Q: What does r2SCAN give for tetragonal intermetallic Mn3Rh in I4/mmm?
A: The electronic density of states at the Fermi level N(EF) is 0.43 per eV per atom.

Task: estimate the r2SCAN result for monoclinic intermetallic TiAu3Zn in C2/m.
Answer: electronic density of states at the Fermi level N(EF) 0.40 per eV per atom

Q: What does r2SCAN give for monoclinic intermetallic Mg2Ag3Ga in P2/m?
A: The electronic density of states at the Fermi level N(EF) is 0.26 per eV per atom.

Task: estimate the r2SCAN result for orthorhombic Mo3Cr3B4 (molybdenum chromium boride) in Amm2.
Answer: electronic density of states at the Fermi level N(EF) 0.50 per eV per atom

Task: estimate the r2SCAN result for trigonal intermetallic Hf2Ni6Ga in P-3m1.
Answer: electronic density of states at the Fermi level N(EF) 0.47 per eV per atom

Task: estimate the r2SCAN result for hexagonal Sc3IrGa3Ge2 (scandium iridium gallium germanide) in P-62m.
Answer: electronic density of states at the Fermi level N(EF) 0.24 per eV per atom

Q: What does r2SCAN give for orthorhombic intermetallic La2Au2Sn in Immm?
A: The electronic density of states at the Fermi level N(EF) is 0.78 per eV per atom.

Q: What does r2SCAN give for orthorhombic Tb4Ni13C4 (terbium nickel carbide) in Cmmm?
A: The electronic density of states at the Fermi level N(EF) is 0.47 per eV per atom.

Task: estimate the r2SCAN result for hexagonal Ho2Mn12P7 (holmium manganese phosphide) in P-6.
Answer: electronic density of states at the Fermi level N(EF) 0.54 per eV per atom

Q: What does r2SCAN give for triclinic intermetallic Cu13Ga2 in P-1?
A: The electronic density of states at the Fermi level N(EF) is 0.29 per eV per atom.

Task: estimate the r2SCAN result for tetragonal intermetallic MgHfRh2 in P4/mmm.
Answer: electronic density of states at the Fermi level N(EF) 0.26 per eV per atom

Q: What does r2SCAN give for tetragonal UAuSb2 (uranium gold antimonide) in P4/nmm?
A: The electronic density of states at the Fermi level N(EF) is 0.34 per eV per atom.